tetragonal Ti₃Ir₄ in I4/mmm
functional: DFT-r2SCAN
cell volume per atom: 15.1 Å³ per atom

monoclinic Ni₆AlTe₂ in Cm, neutral interstitial aluminum, supercell size: 36 atoms
functional: DFT (LDA)
remark: doubtful: a label or description may not fit the structure that was computed
density of states within about 0.4 eV of the Fermi energy: 0.713 states/eV per atom

Al2S3 in Cc, at 300 K
functional: DFT-r2SCAN
frequency at which the normalised accumulated lattice thermal conductivity for 100 nm crystallites reaches 50%: 79 1/cm
frequency at which the normalised accumulated lattice thermal conductivity for 100 nm crystallites reaches 90%: 188 1/cm

rhombohedral Ti₃Ta₂Al₂C₃ in R3̄m, neutral titanium vacancy (3-fold site), 40-atom host supercell, chemical potentials taken from the elemental phases
functional: BEEF-vdW
remark: doubtful: it includes the strain energy of another functional's geometry
defect formation enthalpy ΔH_f: 5.80 eV

TiRh2Zn in P4/mmm
functional: DFT-r2SCAN
phonon-limited in-plane resistivity ρ_ab at 300 K: 13.18 uOhm cm
phonon-limited electrical resistivity ρ_c at 300 K: 87.66 uOhm cm
electron-phonon mass enhancement parameter λ: 0.096
conduction-electron mean free path at 300 K: 24.91 nm

tetragonal Ni₇Sn₂SiP₂ in I4/mmm
functional: DFT-r2SCAN
average atomic basin volume of nickel from Bader analysis: 11.9 Å^3
average atomic basin volume of tin from Bader analysis: 20.5 Å^3
average atomic basin volume of silicon from Bader analysis: 11.1 Å^3
average atomic basin volume of phosphorus from Bader analysis: 17.6 Å^3

orthorhombic Ba₂TmInSe₅ in Cmc2₁, at T = 300 K
functional: r²SCAN+rVV10
κ_L along a in a single 100 nm grain: 2.3 W m⁻¹ K⁻¹
lattice contribution to the thermal conductivity along b within one grain of size 100 nm: 0.66 W m⁻¹ K⁻¹
κ_L along c in a single 100 nm grain: 0.94 W m⁻¹ K⁻¹

orthorhombic Cu₂PbTe₃ in Imm2
functional: DFT-r2SCAN
density of states within about 0.2 eV of the Fermi energy: 0.535 states/eV per atom